r2SCAN+rVV10 run on VIr₃ (100)/RbAu (100) interface (remark: this method failed a lab check: work of separation) finished: work of separation = 1.72 J/m²
r2SCAN+rVV10 run on Ti (0001)/BaF₂ (111) interface (remark: this method failed a lab check: work of separation) finished: work of separation = 1.02 J/m²
r2SCAN+rVV10 run on Sb₂Se₃ (100)/RuS₂ (100) interface finished: work of separation = 0.816 J/m², minimum distance across the interface d_min = 2.54 Å, interface dipole potential = 0.128 eV
r2SCAN+rVV10 run on SrBi₂O₄ (100)/Ga₄GeO₈ (001) interface finished: work of separation = 0.39 J/m², minimum distance across the interface d_min = 3.11 Å, interface dipole potential = -0.71 eV
r2SCAN+rVV10 run on BaMg₂Sb₂ (0001)/Sb₂Se₃ (100) interface finished: work of separation = 0.41 J/m², minimum distance across the interface d_min = 2.64 Å, interface dipole potential = -0.34 eV
r2SCAN+rVV10 run on SrPd₅ (0001)/Al₂Ge₂O₇ (11-1) interface (remark: this method failed a lab check: work of separation) finished: work of separation = 1.39 J/m²
r2SCAN+rVV10 run on Ta₅Si₃ (211)/BaBr₂ (100) interface (remark: this method failed a lab check: work of separation) finished: work of separation = 0.68 J/m²
r2SCAN+rVV10 run on cubic ZnS (111)A/Sr₃GaN₃ (0001) interface finished: work of separation = 1.34 J/m², minimum distance across the interface d_min = 2.13 Å, interface dipole potential = 2.16 eV